Calculations on a neutral Zr vacancy (site 1 of 2) in ScZr4Se8 (R-3m) (26-atom cell) with EV93 yield a density of states within about 0.4 eV of the Fermi level of 0.221 states/eV per atom. With r²SCAN+rVV10, we obtain for C8H20N2O2Sn (Aea2) an electron mass (along a) of 1.3 m_e, an electron mass (along c) of 1.9 m_e and an electron mass (along b) of 2.1 m_e. With r2SCAN, we obtain for Sr5(O2)(PO4)3 (P63/m) a density of 4.16 g/cm³. With r2SCAN, we obtain for BaPt6Al12 (R-3m) a mean interband ε2 from 800 to 2500 nm of 34. With rev-vdW-DF2, we obtain for Rb4Sr3Bi(CO3)4SF3 (Pmm2) a calculated band gap of 0.9 eV. Calculations on Ba2CoNpO6 (Fm-3m) with r²SCAN+U yield a calculated least direct gap of 2.38 eV and a calculated band gap with spin-orbit coupling of 1.91 eV. Calculations on NdMnAsO (P4/nmm) with r2SCAN (remark: 4f levels left out) yield a calculated band gap of 0.9 eV. With r²SCAN+rVV10, we obtain for Zr2VFe3 (R-3m) (P = 12 GPa) (remark: doubtful) a net moment of 0.6 μB/atom. Calculations on LaCuIn (P-62m) with r2SCAN yield a highest phonon energy of 22 meV. Calculations on LiAcO2 (Cmcm) with r2SCAN yield an energy above hull of 25 meV/atom, a cohesive energy of 5.66 eV/atom, a density of 8.10 g/cm³ and a formation energy with spin-orbit coupling of -2.965 eV/atom. With r2SCAN, we obtain for Zn3Ga (I4/mmm) a reflectance (450 nm) of 82 %, a reflectance (550 nm) of 78 %, a reflectance (633 nm) of 88 % and a reflectance (650 nm) of 90 %. With r²SCAN + SOC, we obtain for holes in CsLuW2O8 (P2/c) (remark: The holes are so heavy that they may hop rather than move in bands, which the calculation assumes) a Seebeck coefficient at 600 K (doping 1e+18 per cm³) of 831 μV/K, a Seebeck coefficient at 600 K (doping 1e+19 per cm³) of 632 μV/K, a Seebeck coefficient at 600 K (doping 1e+20 per cm³) of 434 μV/K and a Seebeck coefficient at 600 K (doping 1e+21 per cm³) of 238 μV/K.